DFT results

Formula & Space group & Theory & Result \\
\hline
monoclinic Ti2NiPdGe2 & Pm & r²SCAN & cell volume V 385.0 Å³; number of formula units Z 4; volume per atom 16.04 Å³ \\
tetragonal MgHf2Sn & P4/mmm & PET-OMAD-S (machine-learned potential) & unit cell volume 82.28 Å³; number of atoms in the cell 4; volume per atom 20.57 Å³ \\
monoclinic Bi4Te3S3 & Cm & optB86b-vdW & unit cell volume 608.2 Å³; number of formula units Z 2; volume per atom 30.41 Å³ \\
orthorhombic PdAuSn8 & C222 & PBEsol & unit cell volume (20 atoms) 483.4 Å³ \\
rhombohedral GdAlO3 & R-3c & MACE-MPA-0 (machine-learned potential) & unit cell volume (hexagonal axes) 315.9 Å³; number of atoms in the cell 30; volume per atom 10.53 Å³ \\
brownmillerite Sr2In2O5 & Ima2 & PBEsol & cell volume 555.2 Å³; number of formula units Z 4 \\
tetragonal NiPdAl2 & P4/mmm & r²SCAN & unit cell volume 51.92 Å³; number of formula units Z 1 \\
tetragonal Y2Pd12BiSb & I4/mmm & SevenNet-0 (machine-learned potential) & cell volume (Z = 2) 564.2 Å³ \\